DFT results

Task: estimate the r2SCAN+D3(BJ) result for Ta3CSe3 in R-3, #148.
Answer: unit cell volume (hexagonal axes) 767.4 Å³ and number of formula units Z 6